DFT results

BiTeO4 (C2) by r2SCAN (remark: signs depend on the cell's orientation) -> electro-optical coefficient r61 -8.99 pm/V, electro-optical coefficient r22 -5.46 pm/V, electro-optical coefficient r32 -3.42 pm/V, electro-optical coefficient r12 -2.79 pm/V, electro-optical coefficient r41 2.65 pm/V, electro-optical coefficient r43 -1.79 pm/V
Ba2NbO(PO4)2F (P2_1) by r2SCAN (remark: signs depend on the cell's orientation) -> electro-optical coefficient r41 -0.08 pm/V, electro-optical coefficient r52 -0.02 pm/V
paratellurite (tellurium dioxide) by r2SCAN (remark: signs depend on the cell's orientation) -> electro-optical coefficient r41 -0.51 pm/V
In3ZrF7 (P1) by r²SCAN and r²SCAN+rVV10 (remark: signs depend on the cell's orientation) -> electro-optical coefficient r11 -14.4 pm/V, electro-optical coefficient r53 -8.19 pm/V, electro-optical coefficient r63 -6.69 pm/V, electro-optical coefficient r23 5.79 pm/V, electro-optical coefficient r52 -5.77 pm/V, electro-optical coefficient r13 5.13 pm/V
LaMgON (Pca2_1) by r2SCAN (remark: signs depend on the cell's orientation) -> electro-optical coefficient r13 3.50 pm/V, electro-optical coefficient r51 3.19 pm/V, electro-optical coefficient r33 2.99 pm/V, electro-optical coefficient r23 2.52 pm/V, electro-optical coefficient r42 0.38 pm/V
C11H10Cl2N4OZn (Fdd2) by r²SCAN and r²SCAN+rVV10 (remark: signs depend on the cell's orientation) -> electro-optical coefficient r33 3.64 pm/V, electro-optical coefficient r13 2.45 pm/V, electro-optical coefficient r51 2.24 pm/V, electro-optical coefficient r23 -0.65 pm/V, electro-optical coefficient r42 -0.30 pm/V
PZT 50/50 (P4mm) by r2SCAN (remark: signs depend on the cell's orientation) -> electro-optical coefficient r51 28.4 pm/V, electro-optical coefficient r13 7.09 pm/V, electro-optical coefficient r33 3.94 pm/V
ordered InSe0.5S0.5 (P3m1) by r²SCAN and r²SCAN+rVV10 (remark: signs depend on the cell's orientation) -> electro-optical coefficient r33 -12.7 pm/V, electro-optical coefficient r51 -2.43 pm/V, electro-optical coefficient r22 -1.48 pm/V, electro-optical coefficient r13 1.05 pm/V
Zr2TiNi4Sb4 (I-42m) by r2SCAN (remark: signs depend on the cell's orientation) -> electro-optical coefficient r41 0.80 pm/V, electro-optical coefficient r63 0.75 pm/V
NaLa2(CO3)3F (P-6m2) by r2SCAN (remark: signs depend on the cell's orientation) -> electro-optical coefficient r22 -4.01 pm/V
In2TeS5 (P1) by r²SCAN and r²SCAN+rVV10 (remark: signs depend on the cell's orientation) -> electro-optical coefficient r51 1.08 pm/V, electro-optical coefficient r42 0.96 pm/V, electro-optical coefficient r61 0.91 pm/V, electro-optical coefficient r62 0.63 pm/V, electro-optical coefficient r41 0.16 pm/V, electro-optical coefficient r22 0.08 pm/V
Sb6O5F8 (P1) by r²SCAN and r²SCAN+rVV10 (remark: signs depend on the cell's orientation) -> electro-optical coefficient r51 -10.3 pm/V, electro-optical coefficient r33 -6.24 pm/V, electro-optical coefficient r11 -5.93 pm/V, electro-optical coefficient r42 -2.64 pm/V, electro-optical coefficient r61 -2.44 pm/V, electro-optical coefficient r23 -2.41 pm/V
Cd3BeS4 (P-43m) by r2SCAN (remark: signs depend on the cell's orientation) -> electro-optical coefficient r41 -2.31 pm/V
ZnAlAsS (R3m) by r2SCAN (remark: signs depend on the cell's orientation) -> electro-optical coefficient r51 -1.29 pm/V, electro-optical coefficient r22 -1.27 pm/V, electro-optical coefficient r13 -1.22 pm/V, electro-optical coefficient r33 1.12 pm/V
ordered Mg0.25Cd0.75Te (I-42m) by r²SCAN and r²SCAN+rVV10 (remark: signs depend on the cell's orientation) -> electro-optical coefficient r63 -4.63 pm/V, electro-optical coefficient r41 -4.59 pm/V
MgSc2SnO6 (R3) by r2SCAN (remark: signs depend on the cell's orientation) -> electro-optical coefficient r33 4.36 pm/V, electro-optical coefficient r22 -1.21 pm/V, electro-optical coefficient r11 -1.11 pm/V, electro-optical coefficient r13 -0.88 pm/V, electro-optical coefficient r51 -0.44 pm/V, electro-optical coefficient r41 -0.41 pm/V
Ca2In2O5 (Ima2) by r2SCAN (remark: signs depend on the cell's orientation) -> electro-optical coefficient r33 -2.51 pm/V, electro-optical coefficient r51 1.49 pm/V, electro-optical coefficient r13 1.00 pm/V, electro-optical coefficient r42 0.49 pm/V, electro-optical coefficient r23 0.23 pm/V
TiRhSn (Cm) by r2SCAN (remark: signs depend on the cell's orientation) -> electro-optical coefficient r33 2.36 pm/V, electro-optical coefficient r23 1.60 pm/V, electro-optical coefficient r51 1.14 pm/V, electro-optical coefficient r42 1.11 pm/V, electro-optical coefficient r31 -1.09 pm/V, electro-optical coefficient r21 1.04 pm/V
BGSe (Pc) by r²SCAN and r²SCAN+rVV10 (remark: signs depend on the cell's orientation) -> electro-optical coefficient r33 -4.31 pm/V, electro-optical coefficient r23 2.37 pm/V, electro-optical coefficient r51 2.20 pm/V, electro-optical coefficient r13 2.10 pm/V, electro-optical coefficient r42 2.03 pm/V, electro-optical coefficient r53 -1.80 pm/V
rubidium triborate (P2_12_12_1) by r2SCAN (remark: signs depend on the cell's orientation) -> electro-optical coefficient r52 -0.57 pm/V, electro-optical coefficient r63 -0.45 pm/V, electro-optical coefficient r41 -0.44 pm/V
CeHf3O8 (P1) by r2SCAN (remark: signs depend on the cell's orientation) -> electro-optical coefficient r53 0.56 pm/V, electro-optical coefficient r41 0.44 pm/V, electro-optical coefficient r63 0.37 pm/V, electro-optical coefficient r52 0.28 pm/V, electro-optical coefficient r42 -0.14 pm/V, electro-optical coefficient r23 0.06 pm/V
La3ScO6 (Cmc2_1) by r2SCAN (remark: signs depend on the cell's orientation) -> electro-optical coefficient r33 3.88 pm/V, electro-optical coefficient r23 -2.57 pm/V, electro-optical coefficient r51 -1.58 pm/V, electro-optical coefficient r13 -1.57 pm/V, electro-optical coefficient r42 -1.27 pm/V
sodium zinc orthosilicate (Pc) by r2SCAN (remark: signs depend on the cell's orientation) -> electro-optical coefficient r11 -0.73 pm/V, electro-optical coefficient r31 0.55 pm/V, electro-optical coefficient r13 0.54 pm/V, electro-optical coefficient r42 -0.51 pm/V, electro-optical coefficient r51 0.49 pm/V, electro-optical coefficient r23 -0.46 pm/V
Ag2InAsS4 (P1) by r2SCAN (remark: signs depend on the cell's orientation) -> electro-optical coefficient r33 -1.97 pm/V, electro-optical coefficient r52 -1.95 pm/V, electro-optical coefficient r42 1.93 pm/V, electro-optical coefficient r23 1.39 pm/V, electro-optical coefficient r62 1.35 pm/V, electro-optical coefficient r63 -1.31 pm/V